HSEsol gives Ta5Mn [P4/mmm] a volume of 16.5 Å³ per atom. GGA-PBEsol gives Mn$_3$CoPt$_4$ [C2/m, no. 12] (remark: not the ground state) a volume of 13.8 Å³ per atom. r2SCAN+rVV10 gives YIn$_2$GaI$_6$ [R3, no. 146] an energy of formation of -0.86 eV per atom. r²SCAN predicts that a randomly mixed alloy of Mg$_{1.8}$Zn$_{0.2}$PN$_3$ [Cmc2$_1$, no. 36] has a volume of 10.8 Å³ per atom. a photovoltaic cell's simulation (drift-diffusion, with HSE06's gap and AMSET on r2SCAN's bands) gives InGeTe3 [P-31m] a cell efficiency under the laser at 638 nm of 18.06 %, a fill factor under the laser at 638 nm of 73 %, a short-circuit current per watt under the laser at 638 nm of 510 mA/W and an open-circuit voltage under the laser at 638 nm of 0.49 V. r²SCAN gives Ir$_2$Pt$_3$ [R$\bar{3}$m, no. 166] an elastic constant (C11) of 491 GPa, an elastic constant (C12) of 233 GPa, an elastic constant (C13) of 214 GPa, an elastic constant (C33) of 457 GPa, an elastic constant (C44) of 77.3 GPa and an elastic constant (C14) of -20.4 GPa. r²SCAN gives Ni$_2$Zn$_2$Al [Imma, no. 74] a plasma frequency of 4.83 eV, a rms Fermi velocity of 5.48 ×10⁵ m/s, a resistivity times mean free path of 13.1 ×10⁻¹⁶ Ω m², a lowest plasma frequency of 3.52 eV, a highest plasma frequency of 6.10 eV and a resistivity times mean free path along best axis of 9.31 ×10⁻¹⁶ Ω m². r²SCAN gives Zr$_4$AlPN$_2$ [P$\bar{6}$m2, no. 187] a states at the Fermi level per eV per atom of its element (Zr 4d) of 0.44, a states at the Fermi level per eV per atom of its element (Al 3p) of 0.22, a states at the Fermi level per eV per atom of its element (P 3p) of 0.059 and a states at the Fermi level per eV per atom of its element (N 2p) of 0.053. r2SCAN+rVV10 predicts that the point defect $\mathrm{V_{Ga}}^{0}$ in ordered Ga$_{0.5}$Al$_{0.5}$Sb [P$\bar{4}$m2, no. 115] (in the gallium-rich limit) has a defect formation energy of 2.74 eV. r²SCAN predicts that MnCo [Pm$\bar{3}$m, no. 221] (+3.6% equibiaxial strain in (110)) has a volume of 12.0 Å³ per atom. r2SCAN+rVV10 gives Zr2SeS3 [C2/m] an electron mass (at 11° from c) of 0.37 m_e, an electron mass (along b) of 0.56 m_e and an electron mass (at 11° from the normal to the bc plane) of 0.84 m_e. r²SCAN predicts that Y$_3$Pt$_3$InSn$_2$ [Amm2, no. 38] has a field gradient Vzz (In) of -6.13 ×10²¹ V/m², a field gradient's asymmetry (In) of 0.16, a quadrupole coupling size (In) of 114 MHz, a highest NQR line (In) of 19.0 MHz, a field gradient Vzz (Sn) of -7.34 ×10²¹ V/m² and a field gradient's asymmetry (Sn) of 0.09. r²SCAN predicts that Ta$_4$Nb$_4$Pt [I4/mmm, no. 139] has an elastic constant (C11) of 310 GPa, an elastic constant (C12) of 162 GPa, an elastic constant (C13) of 159 GPa, an elastic constant (C33) of 279 GPa, an elastic constant (C44) of 67.5 GPa and an elastic constant (C66) of 78.9 GPa. r2SCAN+rVV10 predicts that Ba2MgSb2 [Ibam] (at 300 K) has a cubic forces at classical thermal displacements percent of harmonic of 20, a four phonon percent of heat carrying phonons scattering of 9 and a tunnelling percent of conductivity of 7. r²SCAN gives PtRh$_5$Te$_8$ [F$\bar{4}$3m, no. 216] an absorption of a small sphere in water (400 to 700 nm) of 15 μm²/μm³ and an absorption of a small sphere in water (700 to 1350 nm) of 6.3 μm²/μm³. r2SCAN+rVV10 gives CuGaTeSe [I2$_1$2$_1$2$_1$, no. 24] a band centre from the valence band top (filled shells, Te 5s) of -11.80 eV, an electrons per atom (filled shells, Te 5p) of 4.4, a band centre from the valence band top (filled shells, Te 5p) of -3.35 eV, an electrons per atom (filled shells, Se 4p) of 4.6 and a band centre from the valence band top (filled shells, Se 4p) of -3.95 eV. r2SCAN+rVV10 predicts that a-Al$_{0.41}$Si$_{0.26}$Ca$_{0.24}$B$_{0.09}$O$_{1.51}$ (remark: a learned potential made the glass) has a density of 2.728 g/cm³, a Young's modulus of 78.633 GPa, a mean coordination of the cations of 4.552, a mean bond length of 1.931 Å and a formation energy of -3.147 eV/atom. r2SCAN+D3(BJ) gives CdHg2Zn2S5 [R3m] a volume of 22.8 Å³ per atom. GGA-PBEsol gives Ni3Cu [Pm-3m] a plasma energy (carriers by spin, majority) of 4.7 eV, a states at Fermi level (carriers by spin, majority) of 0.19 per eV per atom, an electron phonon coupling lambda (carriers by spin, majority) of 0.058, a transport electron phonon coupling (carriers by spin, majority) of 0.059, a plasma energy (carriers by spin, minority) of 3.6 eV and a states at Fermi level (carriers by spin, minority) of 0.78 per eV per atom. r²SCAN gives a neutral Ta vacancy in D022 TaNi3 [I4/mmm] (Ta-rich) a unrelaxed formation energy of 3.99 eV and a change of net moment of 0.0 μB. r²SCAN gives TmNi4B [P6/mmm] an interband ε2 (0.5 eV) of 81, an interband ε2 (0.75 eV) of 64, an interband ε2 (1 eV) of 46, an interband ε2 (1.25 eV) of 31, an interband ε2 (1.5 eV) of 27 and an interband ε2 (2 eV) of 25. HSE06 gives In$_3$Al$_3$PSb$_5$ [Pmm2, no. 25] (in the In$_3$Ga$_3$PSb$_5$ lattice) a density of states within about 0.4 eV of the Fermi level of 0.328 states/eV per atom. r2SCAN+rVV10 gives Au (111)/ML SnS a unrelaxed work of separation of 0.908 J/m², a spacing of 2.673 Å, a work function of the contact of 5.258 eV and a change of vacuum level on adding the sheet of -0.921 eV. r²SCAN gives AuSb2As [Pmm2] a plasma frequency of 6.97 eV, a rms Fermi velocity of 12.0 ×10⁵ m/s, a resistivity times mean free path of 12.6 ×10⁻¹⁶ Ω m², a lowest plasma frequency of 6.27 eV, a highest plasma frequency of 7.63 eV and a resistivity times mean free path along best axis of 11.1 ×10⁻¹⁶ Ω m².